First-principles data

LaYCo2Ge2Si4 (Amm2, No. 38) by r2SCAN meta-GGA → volume of the unit cell 334.2 Å³, number of formula units Z 2
Hf4C3N (Pm-3m, No. 221) by HISS → volume of the unit cell (Z = 1) 97.47 Å³